Computed values

At the SG4 level, ZrRuCuZn (space group Pmmm) shows a volume of the unit cell (Z = 1) of 59.20 Å³ and a volume per atom of 14.80 Å³. At the DFT-PBEsol level, ScFe (space group Pm-3m) shows a volume of the unit cell of 29.42 Å³, a number of formula units Z of 1 and a volume per atom of 14.71 Å³. According to DFT-r2SCAN, Tc3Mn2C (space group P4132) has a volume of the unit cell of 300.2 Å³, a number of formula units Z of 4 and a volume per atom of 12.51 Å³. According to r²SCAN+rVV10, Pb15AuTe24 (space group P1) has a volume of the unit cell (Z = 1) of 1348 Å³ and a volume per atom of 33.69 Å³. At the DFT-PBEsol level, Hf3MoN (space group Pm-3m) shows a volume of the unit cell of 83.27 Å³, a number of formula units Z of 1 and a volume per atom of 16.65 Å³. At the DFT (LDA) level, SrCaAu2Zn2 (space group P-3m1) shows a volume of the unit cell of 130.4 Å³ and a number of atoms in the cell of 6. At the r²SCAN+rVV10+SOC level, Rb2KRhCl6 (space group P-3m1) shows a volume of the unit cell of 314.3 Å³ and a number of formula units Z of 1. At the EAM (force field) level, Fe4Co (space group C2/m) shows a volume of the unit cell (10 atoms) of 116.1 Å³. According to OFR2, Y6In2CN (space group P4/mmm) has a volume of the unit cell of 225.0 Å³, a number of formula units Z of 1 and a volume per atom of 22.50 Å³. According to DFT-r2SCAN, ScAlO3 (space group R-3) has a volume of the unit cell (hexagonal axes) of 300.9 Å³, a number of formula units Z of 6 and a volume per atom of 10.03 Å³. According to r²SCAN+rVV10, Hf5BAs3 (space group P63/mcm) has a volume of the unit cell (Z = 2) of 300.8 Å³ and a volume per atom of 16.71 Å³. According to DFT-HSE06, ScZn3AlO6 (space group R3m) has a volume of the unit cell (hexagonal axes, Z = 3) of 372.4 Å³ and a volume per atom of 11.29 Å³. At the DFT-PBE level, AuInSSe (space group R3m) shows a volume of the unit cell (hexagonal axes) of 257.1 Å³, a number of atoms in the cell of 12 and a volume per atom of 21.42 Å³. At the EAM (force field) level, WCo3Al2 (space group P4/mmm) (remark: doubtful: it relaxed to a cell whose proportions differ from the given one's by over 8%) shows a volume of the unit cell (Z = 1) of 83.52 Å³. According to DFT-r2SCAN, Mg6Rh5Au (space group Cmmm) has a volume of the unit cell of 361.4 Å³ and a number of atoms in the cell of 24. At the DFT (LDA) level, SnSi7C8 (space group R3m) shows a volume of the unit cell (hexagonal axes) of 517.3 Å³ and a number of formula units Z of 3. At the DFT-PBE level, Ti2CN (space group Pmm2) shows a volume of the unit cell (4 atoms) of 41.53 Å³ and a volume per atom of 10.38 Å³. At the DFT-PBEsol level, Cu2CdSiS2Te2 (space group C2) shows a volume of the unit cell of 361.6 Å³, a number of atoms in the cell of 16 and a volume per atom of 22.60 Å³. At the DFT-PBEsol level, Y2O3 (space group Pbcn) shows a volume of the unit cell of 276.6 Å³ and a number of formula units Z of 4. According to DFT-PBEsol, InGa4 (space group P4/nbm) has a volume of the unit cell of 201.0 Å³ and a number of atoms in the cell of 10. At the SCAN level, YBi3O6 (space group R3) shows a volume of the unit cell (hexagonal axes) of 2035 Å³, a number of formula units Z of 12 and a volume per atom of 16.96 Å³. According to MACE-MPA-0 (machine-learned potential), KScCo2O6 (space group P4/mmm) has a volume of the unit cell (Z = 1) of 106.6 Å³. At the rSCAN level, CrAu3 (space group Pm-3m) shows a volume of the unit cell of 68.50 Å³ and a number of atoms in the cell of 4. According to DFT-PBEsol, V5Pt (space group Cmmm) has a volume of the unit cell of 158.3 Å³ and a number of atoms in the cell of 12.